{"formula": "SrRhAg2F8", "sg": "I-4m2", "xc": "PET-OMat-S (machine-learned potential)", "cell volume V [Å³]": 342.8, "number of formula units Z": 2}
{"formula": "Ti2MnRh2CuGa2", "sg": "P-4m2", "xc": "HSE12+SOC", "cell volume V [Å³]": 107.3, "number of atoms in the cell": 8}
{"formula": "cubic tungstia", "xc": "DFT-r2SCAN", "cell volume V (4 atoms) [Å³]": 54.64, "volume per atom [Å³]": 13.66}
{"formula": "TiTaNb2Ru4", "sg": "Amm2", "xc": "PET-OMat-S (machine-learned potential)", "cell volume V [Å³]": 251.7, "number of formula units Z": 2}
{"formula": "Mn2Ga2Se5", "sg": "P-3m1", "xc": "DFT (LDA)", "remark": "not the ground state", "cell volume V (9 atoms) [Å³]": 185.9}
{"formula": "VW3CN3", "sg": "P3m1", "xc": "DFT (LDA)", "cell volume V [Å³]": 77.05, "number of atoms in the cell": 8, "volume per atom [Å³]": 9.631}
{"formula": "B2 RuGa", "sg": "Pm-3m", "xc": "PET-OMAD-S (machine-learned potential)", "cell volume V [Å³]": 26.68, "number of formula units Z": 1, "volume per atom [Å³]": 13.34}
{"formula": "Ru5Cu3", "sg": "Amm2", "xc": "r2SCAN+SOC", "cell volume V (16 atoms) [Å³]": 207.0}
{"formula": "CrCo7", "sg": "P4/mmm", "xc": "MACE-MPA-0 (machine-learned potential)", "cell volume V [Å³]": 87.00, "number of formula units Z": 1}
{"formula": "OsPAs", "sg": "Pmn21", "xc": "DFT-PBEsol", "cell volume V [Å³]": 93.99, "number of formula units Z": 2}
{"formula": "PtPdGe2", "sg": "Pmn21", "xc": "DFT-PBEsol", "cell volume V [Å³]": 128.1, "number of atoms in the cell": 8}
{"formula": "Be3P2 (triberyllium diphosphide)", "sg": "Ibam", "xc": "DFT-r2SCAN", "cell volume V (20 atoms) [Å³]": 272.0}
{"formula": "B19 WIr", "xc": "DFT-r2SCAN", "cell volume V (Z = 2) [Å³]": 59.48}
{"formula": "BiScO3 (bismuth scandium oxide)", "sg": "Pm-3m", "xc": "MACE-MPA-0 (machine-learned potential)", "cell volume V [Å³]": 68.24, "number of atoms in the cell": 5}
{"formula": "Li5AgTe3", "sg": "P-62m", "xc": "DFT-PBEsol", "cell volume V [Å³]": 223.3, "number of atoms in the cell": 9}
{"formula": "LiMgIn2Br5", "sg": "Cmc21", "xc": "r2SCAN+rVV10", "cell volume V [Å³]": 1032, "number of formula units Z": 4}